First-principles data

| formula | symmetry | system | functional | result |
|---|---|---|---|---|
| NbRb2Cl6 | Fm-3m | neutral interstitial niobium, supercell size: 36 atoms | r2SCAN meta-GGA | density of states within about 0.4 eV of the Fermi energy 0.737 states/eV per atom |
| Co7Ti4Ge6 | Im-3m | substitutional zirconium impurity at the titanium site, 1 out of 8 | DFT (PBEsol) | density of states within about 0.4 eV of the Fermi energy 0.736 states/eV per atom |
| HfNb7Al2C6 | P3m1 | - | DFT-LDA | density of states within about 0.4 eV of the Fermi energy 0.253 states/eV per atom |
| SnCuZnSiAs4 | I-4 | - | HSE06 hybrid DFT | density of states within about 0.4 eV of the Fermi energy 0.289 states/eV per atom; alloy formation enthalpy from the I-42m parent compounds Zn2SnSiAs4 and Cu2SnSiAs4 21.32 meV per atom |